At the r2SCAN level, cubic Laves phase CaNi2 shows a shear modulus of 45 GPa and a Young's modulus of 117 GPa. According to r2SCAN, BiRh3O6 [C2/m, #12] has a shear modulus of 54 GPa and a Young's modulus of 142 GPa. At the r2SCAN level, K4Ge4TaNb3O20 [P2_1, #4] shows a shear modulus of 43 GPa and a Young's modulus of 105 GPa. At the r2SCAN level, Ce3Al [Pm-3m, #221] shows a shear modulus of 33 GPa and a Young's modulus of 77 GPa. According to r2SCAN, Sr3Al4Sn2 [P-62m, #189] has a shear modulus of 25.1 GPa, a Young's modulus of 63.6 GPa, a Poisson ratio of 0.27, a density of 4.22 g/cm³, a hydrostatic bulk modulus of 45.4 GPa and a universal anisotropy index of 0.45. At the r2SCAN level, SrAg10Zn2 [Fmmm] shows a shear modulus of 23.1 GPa, a Young's modulus of 63.5 GPa, a Poisson ratio of 0.37, a density of 8.90 g/cm³, a hydrostatic bulk modulus of 83.7 GPa and a universal anisotropy index of 0.96. At the r2SCAN level, BiPaO4 [I4_1/amd, #141] shows a shear modulus of 63.9 GPa, a Young's modulus of 173 GPa, a Poisson ratio of 0.35, a density of 10.2 g/cm³, a hydrostatic bulk modulus of 196 GPa and a universal anisotropy index of 1.4. According to r2SCAN, Ti3Ru4Si [Im-3m, #229] has a shear modulus of 132 GPa and a Young's modulus of 336 GPa. At the r2SCAN level, Mg4GaBi2 [P1, #1] shows a shear modulus of 13.2 GPa, a Young's modulus of 35.1 GPa, a Poisson ratio of 0.33, a density of 5.63 g/cm³, a hydrostatic bulk modulus of 32.2 GPa and a universal anisotropy index of 1.3. According to r2SCAN+rVV10, YO(NO3) [Pcca, #54] has a shear modulus of 42.3 GPa, a Young's modulus of 104 GPa, a Poisson ratio of 0.23, a density of 4.06 g/cm³, a hydrostatic bulk modulus of 57.8 GPa and a universal anisotropy index of 1.1. According to r2SCAN+rVV10, In2WO4 [C2, #5] has a shear modulus of 7 GPa and a Young's modulus of 19 GPa. According to r2SCAN, Sr2YTaO6 [P2_1/c, #14] has a shear modulus of 80 GPa and a Young's modulus of 203 GPa. At the r2SCAN+rVV10 level, C6H7O2P [Pna2_1, #33] shows a shear modulus of 5.5 GPa, a Young's modulus of 14.4 GPa, a Poisson ratio of 0.30, a density of 1.55 g/cm³, a hydrostatic bulk modulus of 11.9 GPa and a universal anisotropy index of 2.9. At the r2SCAN level, Mo2AlC MAX phase shows a shear modulus of 129 GPa, a Young's modulus of 322 GPa, a Poisson ratio of 0.24, a density of 7.26 g/cm³, a hydrostatic bulk modulus of 208 GPa and a universal anisotropy index of 0.12. According to r2SCAN+U, MnTi3V2(PO4)6 [R3, #146] has a shear modulus of 60.9 GPa, a Young's modulus of 158 GPa, a Poisson ratio of 0.30, a density of 3.26 g/cm³, a hydrostatic bulk modulus of 127 GPa and a universal anisotropy index of 0.06. According to r2SCAN, HfZrSnC [P-6m2, #187] has a shear modulus of 90.1 GPa, a Young's modulus of 223 GPa, a Poisson ratio of 0.24, a density of 9.39 g/cm³, a hydrostatic bulk modulus of 142 GPa and a universal anisotropy index of 0.07. According to r2SCAN+rVV10, AgCuS [Cmcm, #63] has a shear modulus of 17 GPa and a Young's modulus of 47 GPa. At the r2SCAN level, YNb3O6 [Immm] shows a shear modulus of 92 GPa and a Young's modulus of 237 GPa. According to r2SCAN, MoNiPt6 [P4/mmm, #123] has a shear modulus of 99.3 GPa, a Young's modulus of 264 GPa, a Poisson ratio of 0.33, a density of 18.6 g/cm³, a hydrostatic bulk modulus of 257 GPa and a universal anisotropy index of 0.35. At the r2SCAN level, HfZnAl [Imma] shows a shear modulus of 92.9 GPa, a Young's modulus of 224 GPa, a Poisson ratio of 0.20, a density of 9.07 g/cm³, a hydrostatic bulk modulus of 126 GPa and a universal anisotropy index of 0.03. According to r2SCAN, Ti4GaAsN2 [P-6m2] has a shear modulus of 112 GPa, a Young's modulus of 276 GPa, a Poisson ratio of 0.23, a density of 5.85 g/cm³, a hydrostatic bulk modulus of 173 GPa and a universal anisotropy index of 0.16. At the r2SCAN+rVV10 level, AgTa2F12 [P-1] shows a shear modulus of 9.5 GPa, a Young's modulus of 24.7 GPa, a Poisson ratio of 0.31, a density of 5.54 g/cm³, a hydrostatic bulk modulus of 20.9 GPa and a universal anisotropy index of 3.4. At the r2SCAN level, NdCrOS2 [C2/m, #12] shows a shear modulus of 63 GPa and a Young's modulus of 161 GPa. According to r2SCAN, 24R-SiC [R3m] has a shear modulus of 203 GPa, a Young's modulus of 469 GPa, a Poisson ratio of 0.16, a density of 3.22 g/cm³, a hydrostatic bulk modulus of 228 GPa and a universal anisotropy index of 0.13. As measured, SiC (hexagonal, P63mc) has a density of 3.2 g/cm³ (300 K). As measured, SiC (phase not stated) has a Poisson's ratio of 0.17 (single crystal) and a bulk modulus of 220 GPa (approximate). As measured, SiC (α, P63mc) has a shear modulus of 197 GPa and a Young's modulus of 414 GPa (ceramic). According to r2SCAN, Rh3ZnIn2 [P4/mmm, #123] has a shear modulus of 79.3 GPa, a Young's modulus of 208 GPa, a Poisson ratio of 0.31, a density of 10.9 g/cm³, a hydrostatic bulk modulus of 180 GPa and a universal anisotropy index of 0.22. According to r2SCAN, Hf3Al3N [Fd-3m, #227] has a shear modulus of 100 GPa, a Young's modulus of 247 GPa, a Poisson ratio of 0.23, a density of 9.41 g/cm³, a hydrostatic bulk modulus of 153 GPa and a universal anisotropy index of 0.01. At the r2SCAN+rVV10 level, ScTeSe4 [C2/m] shows a shear modulus of 14.0 GPa, a Young's modulus of 37.3 GPa, a Poisson ratio of 0.33, a density of 5.23 g/cm³, a hydrostatic bulk modulus of 33.4 GPa and a universal anisotropy index of 3.6. At the r2SCAN level, Pr4Ni3Zn [Pmm2, #25] shows a shear modulus of 13 GPa and a Young's modulus of 37 GPa. According to r2SCAN+rVV10, Pr4Pt3Te [P6_3/mmc, #194] has a shear modulus of 32 GPa and a Young's modulus of 85 GPa. According to r2SCAN, ZrRu4Ga3 [R-3m, #166] has a shear modulus of 91.9 GPa, a Young's modulus of 241 GPa, a Poisson ratio of 0.31, a density of 10.1 g/cm³, a hydrostatic bulk modulus of 215 GPa and a universal anisotropy index of 0.12. According to r2SCAN+U, Bi2Co2O7 [Fd-3m, #227] has a shear modulus of 101 GPa, a Young's modulus of 259 GPa, a Poisson ratio of 0.28, a density of 8.73 g/cm³, a hydrostatic bulk modulus of 198 GPa and a universal anisotropy index of 0.00. According to r2SCAN, Mn2Si [P6_3/mmc, #194] has a shear modulus of 82 GPa and a Young's modulus of 209 GPa.